Simulation summary

| compound | symmetry | case | functional | remark | result |
|---|---|---|---|---|---|
| Ca2Sn2Bi3 | C2/m, #12 | - | r2SCAN+rVV10 | - | volume-normalized absorption cross section of a small nanosphere in water (400–700 nm) 10 μm²/μm³; volume-normalized absorption cross section of a small nanosphere in water (700–1350 nm) 3.1 μm²/μm³ |
| rutile germania | - | S(O) center, growth conditions most conducive to defect formation | r2SCAN with HSE06 band edges | further charges may be stable | defect formation energy of the 0 charge state for E_F at the valence band edge 3.98 eV |
| Pb3Sb2O8 | C2/m, #12 | - | TM | - | computed lowest direct band-gap energy E_dir 2.284 eV |
| LaCo2Al | P63/mmc, #194 | - | r2SCAN+SOC | - | cobalt orbital moment m_orb for S ∥ c 0.056 μB; orbital magnetic moment of cobalt with spins along the a axis 0.077 μB |
| Y3RhGe3 | C2/m, #12 | - | r2SCAN | - | electronic density of states at the Fermi level N(E_F) 0.45 per eV per atom |
| Nb4CrN5(001) slab | I4/m, #87 | 8.6 Å thick film | HSE12s | - | largest on-site spin moment 3.353 μB |
| Y3Ga5TiO14 | P321 | - | r2SCAN | - | m_e* (∥ ab) 40 m₀; electron mass parallel to the c-axis 0.96 m₀ |
| Ba2Ca2BiSbO | I4mm, #107 | - | HSE06 | - | computed lowest direct bandgap 0.89 eV; computed SOC-corrected band gap 0.39 eV; computed direct gap E_g,dir with spin-orbit coupling included 0.39 eV |
| CoPdO4 | P21/c, #14 | - | r2SCAN+U | - | magnetization 0.21 T; Fermi-level spin polarization -100 % |
| LaYMgGa | F-43m, #216 | - | r2SCAN | - | elastic stiffness constant C11 71.6 GPa; elastic stiffness constant C12 38.9 GPa; elastic stiffness constant C44 48.3 GPa |
| SrIr2GeAs | I4mm, #107 | - | r2SCAN | - | number of 5d electrons per iridium atom in filled states 8.1; barycentre of the filled part of the Ir 5d band referenced to the Fermi energy -3.45 eV; number of 4s electrons per germanium atom in filled states 1.6; barycentre of the filled part of the Ge 4s band referenced to the Fermi energy -9.27 eV; number of 4p electrons per germanium atom in filled states 3.0; barycentre of the filled part of the Ge 4p band referenced to the Fermi energy -4.00 eV |
| Ti2MoC2Si | P63mc, #186 | neutral Si(C) center (next to 3 Mo and 3 Ti), 48-atom simulation cell | MS-PBEl | - | density of states within about 0.4 eV of the Fermi energy 0.316 states/eV per atom |
| VPd2Pt4 | C2/m, #12 | - | r2SCAN | - | ω_p 3.73 eV; square root of the mean-square Fermi velocity 2.97 ×10⁵ m/s; ρ·λ 12.0 ×10⁻¹⁶ Ω m²; ω_p,min 3.50 eV; maximum plasma frequency 3.99 eV; best-axis ρλ 10.7 ×10⁻¹⁶ Ω m² |
| Sr4YTe5 | I4/m, #87 | neutral V(Te) center (next to 4 Sr and 2 Y), 30-atom supercell, elemental reference states | r2SCAN | - | formation energy 4.46 eV |
| Sr2RhPd3Sb4 | P-4m2, #115 | - | r2SCAN | - | N_4d(E_F) of Sr in states/(eV·Sr atom) 0.39; N_4d(E_F) of Rh in states/(eV·Rh atom) 0.98; N_4d(E_F) of Pd in states/(eV·Pd atom) 0.28; N_5s(E_F) of Sb in states/(eV·Sb atom) 0.057; N_5p(E_F) of Sb in states/(eV·Sb atom) 0.47 |
| pyrite-type nickel disulfide(511) slab | - | - | r2SCAN | may be polar | specific surface energy 0.76 J m-2 |
| As2O5 | P41212 | (111) surface | r2SCAN+rVV10 | - | specific surface energy 1.03 J m-2 |
| RbCaUBr6 | P-31c, #163 | - | r2SCAN+U | - | V_zz(Rb) -0.31 ×10²¹ V/m²; rubidium electric field gradient (EFG) asymmetry parameter 0.00; Rb quadrupolar coupling constant C_Q (absolute value) 1.00 MHz; highest-frequency Rb NQR line 0.501 MHz; V_zz(Ca) -0.02 ×10²¹ V/m²; calcium electric field gradient (EFG) asymmetry parameter 0.00 |
| V12RhSi3 | Pmmm, #47 | - | r2SCAN | - | volume 12.9 Å³ per atom |
| Ba3S4I2 | C2/c, #15 | Te(I) center | r2SCAN+rVV10 with HSE06 band edges | - | (0/+) level relative to the valence band maximum 0.80 eV; donor ionization energy (0/+) 2.45 eV; acceptor ionization energy (−/0) 0.82 eV; (−/0) level's depth below the conduction band minimum 2.43 eV |
| Ba2Sb2O2Se3 | C2/m, #12 | - | HSE06+SOC | - | 900 K thermoelectric power (TEP) without doping -41 uV/K |
| cristobalite-type boron arsenate | I-4, #82 | Fe(As) center, growth conditions most conducive to defect formation | r2SCAN with HSE06 band edges | further charges may be stable | defect formation energy of the 0 charge state for E_F at the valence band edge 3.10 eV; defect formation energy of the -1 charge state for E_F at the valence band edge 6.28 eV; defect formation energy of the -2 charge state for E_F at the valence band edge 10.81 eV |
| Mg2HfS4 | P4122, #91 | - | r2SCAN | - | distance between the nearest magnesium and sulfur atoms 2.43 Å; distance between the nearest hafnium and sulfur atoms 2.49 Å |
| TaNbSi2As2(101) slab | P4mm, #99 | As-terminated, with Si beneath | r2SCAN | - | work function φ 5.02 eV |
| TaVMo6 | Cmmm, #65 | - | r2SCAN | - | average QTAIM charge of Ta 0.57 e; average QTAIM charge of V 0.76 e; average QTAIM charge of Mo -0.22 e |
| La4GaSiN | Cmcm, #63 | - | r2SCAN | - | ω_p 1.74 eV; square root of the mean-square Fermi velocity 2.52 ×10⁵ m/s; ρ·λ 43.8 ×10⁻¹⁶ Ω m²; ω_p,min 1.68 eV; maximum plasma frequency 1.83 eV; best-axis ρλ 40.9 ×10⁻¹⁶ Ω m² |
| Sc2Se2S | C2/m, #12 | - | HSE06 | - | computed E_gap 1.71 eV |
| SbSe2 | C2/m | - | HSE06+D3 | - | BTE-calculated a-axis lattice thermal conductivity κ_L at T = 300 K at the HSE06 level 1.19 W/m-K; lattice thermal conductivity along the b axis at 300 K from the Boltzmann transport equation with HSE06 2.38 W/m-K; c-axis lattice thermal conductivity at 300 K from the Boltzmann transport equation with HSE06 0.74 W/m-K; HSE06-BTE ratio of four-phonon to total scattering for heat-conducting modes at T = 300 K 13.0 %; κ_ph at 300 K along the most thermally conductive direction, from the BTE at the HSE06 level 2.38 W/m-K; phonon mean free path at which the normalized cumulative κ_L reaches 0.5 (BTE with HSE06, T = 300 K) 11.4 nm |
| TiFe2Rh | F-43m, #216 | - | r2SCAN+SOC | - | orbital magnetic moment of titanium with spins along the a axis -0.015 μB; orbital magnetic moment of rhodium with spins along the a axis 0.035 μB |
| WCo4Al | P-3m1 | (10-10) surface, 12.0 Å film | r2SCAN+rVV10 | - | net spin moment 1.13 Bohr magnetons per atom |
| Ba3Bi2RuO9 | P-1, #2 | - | r2SCAN | - | Ba-projected ⟨ω_ph⟩ 91 cm-1; Bi-projected ⟨ω_ph⟩ 122 cm-1; Ru-projected ⟨ω_ph⟩ 247 cm-1; O-projected ⟨ω_ph⟩ 315 cm-1 |
| Ba3CaTe2O9 | P-3m1, #164 | - | r2SCAN | - | reflectance trough wavelength 530 nm; reflectance R(λ_dip) 6 % |